DFT results

InAlSn (F$\bar{4}$3m)
functional: DFT (r2SCAN)
hull distance: 125 meV per atom
E$_{coh}$: 2.96 eV/atom
DOS at E$_F$: 0.21 per eV per atom
γ$_{band}$: 1.47 mJ/(mol K²)
mass density: 5.56 g cm⁻³
energy of formation including the spin-orbit interaction: 0.125 eV/atom

MgLa2Co2 (Cmmm)
functional: PBEsol+DMFT
Sommerfeld coefficient: 20.255 mJ/(mol K²)

Au$_4$Ge (P4/nbm)
functional: DFT (r2SCAN)
hull distance: 84 meV per atom
E$_{coh}$: 3.43 eV/atom
DOS at E$_F$: 0.22 per eV per atom
γ$_{band}$: 2.60 mJ/(mol K²)
mass density: 15.33 g cm⁻³
energy of formation including the spin-orbit interaction: 0.085 eV/atom

Ti$_4$Ir$_5$Al (P4/mmm)
functional: DFT (r2SCAN)
hull distance: 110 meV per atom
E$_{coh}$: 6.69 eV/atom
DOS at E$_F$: 1.05 per eV per atom
γ$_{band}$: 24.8 mJ/(mol K²)
mass density: 13.33 g cm⁻³
energy of formation including the spin-orbit interaction: -0.886 eV/atom